First-principles data

Task: estimate the r²SCAN and r²SCAN+rVV10 result for Sr₂ZnBiN (P2₁/m, no. 11).
Answer: highest polar longitudinal frequency 656 cm-1

Q: What does DD-RSH-CAM give for a Cl-on-O substitution in Cd₃SiO₅ (P4/nmm, no. 129) (Wyckoff site 2c, atomic coordinates 0.25, 0.25, 0.89) (remark: further charges may be stable)?
A: The transition level above valence band (+1/0) is 3.71 eV and the transition level below conduction band (+1/0) is 0.02 eV.

Q: What does GGA-PBEsol give for Ru₂AgCu₃ (Amm2, no. 38) (pressurized to 3 GPa)?
A: The calculated band gap is 0.00 eV.

Task: estimate the r²SCAN with spin–orbit coupling result for electron transport in monoclinic ZnAs₂ (remark: The undoped crystal's own electrons and holes change the coefficient by 10 μV/K or more up to 10¹⁸ per cm³ at 600 K and up to 10¹⁹ at 900 K, and the second set's often at heavier doping and lower temperature too. Those values hang on the gap, and on giving electrons and holes the same relaxation time. r2SCAN usually makes a gap too narrow. HSE06 gives these bands a gap of 0.91 eV).
Answer: highest power factor over relaxation time (with a coefficient of at least 100 microvolt per K, 300 K) 1.8 ×10¹⁰ W/(m K² s)

Task: estimate the r²SCAN+rVV10 result for CsCu2PuCl8 (P-3m1).
Answer: site moments (Cu) -0.39 μB and site moments (Pu) 4.04 μB

Q: What does r²SCAN give for BeSe (P4₂/mnm, no. 136)?
A: The electron Frohlich coupling is 0.476, the electron polaron binding is 33 meV, the electron polaron mass is 0.49 m_e, the hole Frohlich coupling is 0.666, the hole polaron binding is 47 meV and the hole polaron mass is 0.85 m_e.

Q: What does r²SCAN+rVV10 with HSE06 band edges give for V on Mg's site in Ba2MgBi2 (Cmc21) (in the growth that favours it most)?
A: The formation energy with Fermi level in mid gap is 1.05 eV.

Q: What does HSE give for a Si-on-B substitution in Ca₄LaO(BO₃)₃ (Cm, no. 8) (4b site (0.31, 0.2, 0.76))?
A: The transition level above valence band (+1/-1) is 4.54 eV and the transition level below conduction band (+1/-1) is 1.52 eV.

Q: What does r²SCAN give for the (21-31) surface of BaPt3Au2 (P6/mmm)?
A: The work function is 4.28 eV.

Q: What does HISS give for Re₃Fe₂Co₃ (Pm, no. 6)?
A: The calculated band gap is 0.00 eV.

Q: What does GGA-PBEsol give for BaSP₂O₈ (C2/m, no. 12) (remark: doubtful)?
A: The hole mass (harmonic mean over directions) is 2.494 m_e.

Q: What does r²SCAN give for LaGa₃O₆ (C2/c, no. 15)?
A: The magnetic moment is 0.00 μB/atom.

Task: estimate the r²SCAN with HSE06 band edges result for In vacancy in Sr2InTaO6 (I4/m) (in the growth that favours it most) (remark: The perfect crystal gains by a distortion that a defect or a carrier set off in another calculation, so it is probably unstable at 0 K, and these numbers are for the undistorted form).
Answer: formation energy with Fermi level at valence band top (charge +1) 3.03 eV, formation energy with Fermi level at valence band top (charge 0) 4.82 eV, formation energy with Fermi level at valence band top (charge -1) 6.78 eV and formation energy with Fermi level at valence band top (charge -3) 9.10 eV

Task: estimate the r²SCAN result for Ga₇AlAs₇Bi (R3m, no. 160) (remark: metallic, and in good metals electrons carry most of the heat; the lattice part leaves out scattering by electrons, so may be too high).
Answer: lowest optical phonon at the zone centre (negative if imaginary) 25.08 cm⁻¹, mean lattice thermal conductivity at 300 K 13.26 W/(m K), lattice thermal conductivity across the c axis at 300 K 16.93 W/(m K) and mean lattice thermal conductivity at 300 K with a single isotope of each element 13.49 W/(m K)

Q: What does r²SCAN give for LiLa₂RuO₆ (P2₁/c, no. 14)?
A: The calculated band gap is 1.30 eV.

Q: What does r²SCAN+rVV10 give for trititanium aluminide (0001) [P6₃/mmc] with a calcium(111) [Fm-3m] overlayer?
A: The work of separation is 2.19 J/m², the shortest distance across is 2.97 Å and the contact potential is -1.14 eV.

Q: What does r²SCAN give for LaNb8O14 (Pbam)?
A: The electrons per atom (filled shells, O 2p) is 4.9 and the band centre from the Fermi level (filled shells, O 2p) is -6.00 eV.

Task: estimate the r²SCAN with HSE06 band edges result for Pt on Zr's site in ZrO2 (Pca21).
Answer: emission width at 300 K (hole capture at charge -1) 0.70 eV

Task: estimate the SOGGA result for V₄Mo₃Ru₂ (P-3m1, no. 164).
Answer: formation energy -0.20 eV/atom

Task: estimate the r²SCAN result for ScWN₃ (P2₁/m, no. 11) (600 K).
Answer: median speed (heat carriers along the best direction) 2.6 km/s and median lifetime (heat carriers along the best direction) 3.8 ps

Task: estimate the r²SCAN+rVV10 result for Ca₅Al₂Bi₆ (Pbam, no. 55).
Answer: nearest neighbours (Al–Bi) 2.76 Å and nearest neighbours (Ca–Bi) 3.19 Å

Task: estimate the r²SCAN result for Mg₈Au₃Sn₂ (Cmmm, no. 65).
Answer: permittivity at 633 nm (ε1) -4.1 and permittivity at 633 nm (ε2) 16

Task: estimate the r²SCAN result for Sr₂Ag₅Zn₅ (Pmmm, no. 47).
Answer: absorption of a small sphere in water (400 to 700 nm) 28 μm²/μm³ and absorption of a small sphere in water (700 to 1350 nm) 3.0 μm²/μm³

Q: What does GGA-PBEsol give for KRb₃Sr₄Bi₄ (I4mm, no. 107) (+3.6% biaxial strain parallel to (001))?
A: The lowest optical phonon at the zone centre (negative if imaginary) is 15.98 cm⁻¹.

Task: estimate the r²SCAN+U+rVV10 result for Co(PF₆)₂ (P-1, no. 2).
Answer: elastic constant (C24) 0.3 GPa, elastic constant (C25) 1.9 GPa, elastic constant (C26) 2.0 GPa, elastic constant (C34) -0.4 GPa, elastic constant (C35) -3.4 GPa and elastic constant (C36) 3.6 GPa

Task: estimate the PET-OMat-S (machine-learned potential) result for the neutral Nb vacancy in NbWS₄ (P1, no. 1) (36-atom cell, μi = μi(pure element)) (remark: doubtful: it includes the strain energy of another functional's geometry).
Answer: formation energy 6.72 eV

Task: estimate the r²SCAN+rVV10 result for CsPa₂S₅ (Immm, no. 71).
Answer: mean Bader basin volume (Cs) 33.0 Å³, mean Bader basin volume (Pa) 19.1 Å³ and mean Bader basin volume (S) 27.3 Å³

Task: estimate the r²SCAN with HSE06 band edges result for an Al-on-Be substitution in ZnBe₃Se₄ (P-43m, no. 215).
Answer: unpaired electrons (charge +1) 0.00, unpaired electrons (charge 0) 1 and unpaired electrons (charge -1) 0.00

Task: estimate the r²SCAN+rVV10 result for the (100) surface of Bi-IV (top layer Bi, then 2 Bi).
Answer: surface energy 0.48 J/m2
When Bi (phase not stated) is measured, the mean surface energy is 0.521 J/m² (512 K, in vacuum or argon).

Task: estimate the r²SCAN+U result for Be₃Mn₄Si₃O₁₂Te (P-43n, no. 218).
Answer: distance to the next valence band of its spin 0.00 eV

Task: estimate the r²SCAN+U result for Zn₂MnNpO₆ (R-3, no. 148).
Answer: nearest neighbours (Zn–O) 1.95 Å, nearest neighbours (Np–O) 2.09 Å and nearest neighbours (Mn–O) 2.14 Å

Q: What does r²SCAN with spin–orbit coupling give for Co₃Ge (P6₃/mmc, no. 194)?
A: The spin magnetisation is 1.13 T.